Simulation summary

With HSE06 hybrid DFT, we obtain for orthorhombic Ga4As3P (Amm2, #38) an average nearest-neighbor distance around P (CN = 4) of 2.399 Å.